First-principles data

(100) monoclinic As3B5Sb2 surface (space group C2), d_slab = 7.8 Å by HISS (remark: doubtful: it includes the strain energy of another functional's geometry) → surface energy 1.93 J/m^2
(110) tetragonal Ga4MoRh5 surface (space group P4/mmm), d_slab = 8.1 Å by DFT-PBEsol → surface energy 1.86 J/m^2
(100) orthorhombic AlAsGa2N2 surface (space group Imm2), d_slab = 3.4 Å by MACE-MPA-0 (machine-learned potential) → surface energy 0.61 J/m^2
(210) L21 Fe2GaTi surface by DFT (r2SCAN) (remark: perhaps lowered by a distortion) → surface energy 1.86 J/m^2
(100) tetragonal Al4Ge2RhY2 surface (space group I4/mmm), d_slab = 8.3 Å by HISS (remark: doubtful: it includes the strain energy of another functional's geometry) → surface energy 1.45 J/m^2
(201) tetragonal B2O7SiSr2 surface (space group P-42_1m) by DFT (r2SCAN) → surface energy 0.66 J/m^2
(041) orthorhombic Ca2Ga3Pd4 surface (space group Cmce) by DFT (r2SCAN) → surface energy 1.10 J/m^2
(011) monoclinic S3Si2Te surface (space group C2) by DFT (r2SCAN) (remark: may be polar) → surface energy 0.59 J/m^2